First-principles data

InCu2O4 [I4_1/a] | r²SCAN | effective mass of electrons: 1.40 m_0